First-principles data

monoclinic Mg8Ir2Bi in Cm | r2SCAN | states at Fermi level with spin-orbit coupling 0.33 per eV per atom
orthorhombic Ag2SbBS4 in Pmn21 | r2SCAN (remark: signs depend on the cell's orientation) | piezoelectric stress coefficient (e15) 1.00 C/m² | piezoelectric stress coefficient (e24) -0.23 C/m² | piezoelectric stress coefficient (e31) 0.13 C/m² | piezoelectric stress coefficient (e32) -0.14 C/m² | piezoelectric stress coefficient (e33) 0.30 C/m²